At the r2SCAN+U level, triclinic MgCr3(SO4)6 [P1] shows a Cr 3d orbital occupancy per atom of 4.0, a mean energy of the filled chromium 3d states measured from the valence band edge of -2.78 eV, a S 3p orbital occupancy per atom of 1.2, a mean energy of the filled sulfur 3p states measured from the valence band edge of -6.76 eV, an O 2p orbital occupancy per atom of 4.9 and a mean energy of the filled oxygen 2p states measured from the valence band edge of -3.57 eV.

At the r2SCAN meta-GGA level, Pb4ZrSb3O13 [R3m] shows a Sb 5s orbital occupancy per atom of 0.7, an occupied Sb 5s band center relative to the Fermi level of -11.27 eV, a Sb 5p orbital occupancy per atom of 1.1, an occupied Sb 5p band center relative to the Fermi level of -8.05 eV, an O 2p orbital occupancy per atom of 4.9 and an occupied O 2p band center relative to the Fermi level of -5.65 eV.

According to r2SCAN meta-GGA, Ba3Mg7Ga4 [C2/m] has a Ba 5p orbital occupancy per atom of 6.0, an occupied Ba 5p band center relative to the Fermi level of -13.61 eV, a Ga 4s orbital occupancy per atom of 1.7, an occupied Ga 4s band center relative to the Fermi level of -5.88 eV, a Ga 4p orbital occupancy per atom of 3.6 and an occupied Ga 4p band center relative to the Fermi level of -1.44 eV.

According to r2SCAN meta-GGA, orthorhombic Sc2ZrN [Immm] has a Sc 3d orbital occupancy per atom of 1.7, an occupied Sc 3d band center relative to the Fermi level of -1.52 eV, a Zr 4d orbital occupancy per atom of 2.9, an occupied Zr 4d band center relative to the Fermi level of -1.62 eV, a N 2p orbital occupancy per atom of 4.2 and an occupied N 2p band center relative to the Fermi level of -4.51 eV.

At the r2SCAN+rVV10 level, triclinic C3H10CuO8 [P-1] shows an O 2p orbital occupancy per atom of 4.9 and a mean energy of the filled oxygen 2p states measured from the valence band edge of -4.56 eV.

At the r2SCAN meta-GGA level, rhombohedral Zr2Co3Ge [R-3m] shows a Ge 4p orbital occupancy per atom of 3.1 and an occupied Ge 4p band center relative to the Fermi level of -4.15 eV.

According to r2SCAN meta-GGA, tetragonal Ca4LaMg5 [P4/mmm] has a La 5d orbital occupancy per atom of 2.9, an occupied La 5d band center relative to the Fermi level of -1.04 eV, a La 4f orbital occupancy per atom of 0.1 and an occupied La 4f band center relative to the Fermi level of -0.55 eV.

According to r2SCAN+rVV10, triclinic C8H10Cl2O2Ru [P-1] has a Ru 4d orbital occupancy per atom of 6.7, a mean energy of the filled ruthenium 4d states measured from the valence band edge of -1.70 eV, a H 1s orbital occupancy per atom of 0.7, a mean energy of the filled hydrogen 1s states measured from the valence band edge of -6.43 eV, a C 2p orbital occupancy per atom of 2.8 and a mean energy of the filled carbon 2p states measured from the valence band edge of -5.97 eV.